First-principles data

Si(100)–TaSi₂ interface, with As segregated at the interface / r2SCAN / interface energy per unit area: 1.52 J/m2
ZnTe(110)–TiGe₂ interface / r2SCAN / interface energy per unit area: 1.05 J/m2
GaN(000-1)–La₂Ni₃ interface / r2SCAN / interface energy per unit area: 0.23 J/m2
ZnO(0001)–Hf₃Rh₅ interface / r2SCAN / interface energy per unit area: -1.32 J/m2
4H-SiC(000-1)–TaPt₂ interface / r2SCAN / interface energy per unit area: 1.57 J/m2
PdSn3 on 6H-SiC(000-1) / r2SCAN / interface energy per unit area: 1.65 J/m2
GaN(0001)–YGa interface / r2SCAN / interface energy per unit area: 0.71 J/m2
ZnS(001)–Ho interface / r2SCAN / interface energy per unit area: -3.42 J/m2
Si(100)–ZrB₂ interface / r2SCAN / interface energy per unit area: 2.03 J/m2
Ga₂AsP(001)–TiSi₂ interface / r2SCAN / interface energy per unit area: 1.10 J/m2
GaSb(110)–HfNi₂Si₂ interface / r2SCAN / interface energy per unit area: 1.20 J/m2
ZnO(000-1)–Ni₃Ge interface / r2SCAN / interface energy per unit area: 1.61 J/m2
ScPd2Ga on Si(001) / r2SCAN / interface energy per unit area: 0.28 J/m2
H-terminated diamond(100)–HfC interface / r2SCAN / interface energy per unit area: 1.91 J/m2
CdSe(10-10)–HfB₂ interface / r2SCAN / interface energy per unit area: 0.940 J/m2
RhGe on SiGe(110) / r2SCAN / interface energy per unit area: 0.80 J/m2
CuAl2 on BAs(001) / r2SCAN / interface energy per unit area: 0.81 J/m2
Si(111)–Y₅Si₃ interface, with Sb segregated at the interface / r2SCAN / interface energy per unit area: 0.01 J/m2
β-Ga₂O₃(100)–Pd₃P interface / r2SCAN / interface energy per unit area: 1.64 J/m2
V3Ge on SiGe(110) / r2SCAN / interface energy per unit area: 0.784 J/m2
Si(100)–ScSi interface, with In segregated at the interface / r2SCAN / interface energy per unit area: 1.09 J/m2
InAlAs₂(001)–TiPt₃ interface / r2SCAN / interface energy per unit area: 0.71 J/m2
TiSi2 on diamond(111) / r2SCAN / interface energy per unit area: 2.34 J/m2
CdSe(000-1)–ZrSi₂ interface / r2SCAN / interface energy per unit area: -0.60 J/m2
PtIn2 on GaN(000-1) / r2SCAN / interface energy per unit area: 1.79 J/m2
ZnS(001)–PdCu₃ interface / r2SCAN / interface energy per unit area: 1.02 J/m2
4H-SiC(000-1)–VIr₃ interface / r2SCAN / interface energy per unit area: 1.32 J/m2
c-BN(001)–TiIr interface / r2SCAN / interface energy per unit area: 2.82 J/m2
AlN(000-1)–SrVO₃ interface / r2SCAN / interface energy per unit area: -2.07 J/m2
GaP(100)–Os interface / r2SCAN / interface energy per unit area: 1.77 J/m2
SiGe(110)–ZrB₁₂ interface / r2SCAN / interface energy per unit area: 1.49 J/m2
O-terminated diamond(100)–Hf₂Ga interface / r2SCAN / interface energy per unit area: -5.53 J/m2